Calculated properties

Au5Zn6 (space group Immm) by r2SCAN → hull distance 16 meV atom⁻¹, E$_{coh}$ per atom 2.57 eV/atom, density of states at the Fermi energy 0.27 per eV per atom, bare linear specific-heat coefficient γ$_{b}$ 7.0 mJ/(mol K²), mass density 12.79 g/cm^3, ΔH$_{f}$ (incl. SOC) -0.217 eV/atom
SrAu4Sn6 (space group I-42m) by r2SCAN → hull distance 76 meV atom⁻¹, E$_{coh}$ per atom 3.43 eV/atom, density of states at the Fermi energy 0.28 per eV per atom, bare linear specific-heat coefficient γ$_{b}$ 7.3 mJ/(mol K²), mass density 9.21 g/cm^3, ΔH$_{f}$ (incl. SOC) -0.251 eV/atom